Calculated properties

Task: estimate the r2SCAN+rVV10 result for monoclinic InSe₂ in C2/m, monoclinic.
Answer: elastic constant (C46) -0.8 GPa

Q: What does DFT-r2SCAN give for Y2SiS in I41/amd?
A: The elastic constant (C11) is 191 GPa, the elastic constant (C12) is 25.4 GPa, the elastic constant (C13) is 23.9 GPa, the elastic constant (C33) is 179 GPa, the elastic constant (C44) is 39.7 GPa and the elastic constant (C66) is 45.8 GPa.

Q: What does DFT-r2SCAN give for orthorhombic Y₃InS₆ in Cmc2₁, orthorhombic?
A: The elastic constant (C44) is 25.2 GPa, the elastic constant (C55) is 25.6 GPa and the elastic constant (C66) is 22.1 GPa.

Task: estimate the DFT-r2SCAN result for monoclinic Ba₃Ag₂Sn₂ in C2/m, monoclinic.
Answer: elastic constant (C11) 49.1 GPa, elastic constant (C12) 24.7 GPa, elastic constant (C13) 19.4 GPa, elastic constant (C22) 44.9 GPa, elastic constant (C23) 23.7 GPa and elastic constant (C33) 53.7 GPa

Task: estimate the DFT-r2SCAN result for orthorhombic TiFeGe in Pnma, orthorhombic.
Answer: elastic constant (C44) 88.3 GPa, elastic constant (C55) 83.1 GPa and elastic constant (C66) 141 GPa

Task: estimate the r2SCAN+rVV10 result for La2(C4O4)(SO4)2·4H2O in P21/c.
Answer: elastic constant (C44) 20.5 GPa, elastic constant (C55) 19.3 GPa, elastic constant (C66) 14.5 GPa, elastic constant (C15) 20.5 GPa, elastic constant (C25) 2.9 GPa and elastic constant (C35) 17.3 GPa

Q: What does DFT-r2SCAN give for monoclinic Co₅Rh in C2/m, monoclinic?
A: The elastic constant (C46) is -4.4 GPa.

Q: What does DFT-r2SCAN give for hexagonal Hf₄SnC₃ in P6₃/mmc, hexagonal?
A: The elastic constant (C11) is 375 GPa, the elastic constant (C12) is 88.9 GPa, the elastic constant (C13) is 97.2 GPa, the elastic constant (C33) is 337 GPa and the elastic constant (C44) is 126 GPa.

Task: estimate the DFT-r2SCAN result for Bi2ZnB2O7 in Pba2.
Answer: elastic constant (C44) 58.8 GPa, elastic constant (C55) 57.7 GPa and elastic constant (C66) 48.7 GPa

Task: estimate the DFT-r2SCAN result for tetragonal V₂Ir₉Zn in P4/mmm, tetragonal.
Answer: elastic constant (C11) 493 GPa, elastic constant (C12) 239 GPa, elastic constant (C13) 242 GPa, elastic constant (C33) 473 GPa, elastic constant (C44) 204 GPa and elastic constant (C66) 234 GPa

Task: estimate the DFT-r2SCAN result for tetragonal Sc₅Se₄S in I4/m, tetragonal.
Answer: elastic constant (C16) 15.1 GPa

Task: estimate the r2SCAN+rVV10 result for monoclinic BaP₃ in C2/m, monoclinic.
Answer: elastic constant (C44) 33.0 GPa, elastic constant (C55) 26.8 GPa, elastic constant (C66) 26.7 GPa, elastic constant (C15) -10.0 GPa, elastic constant (C25) -6.9 GPa and elastic constant (C35) -0.2 GPa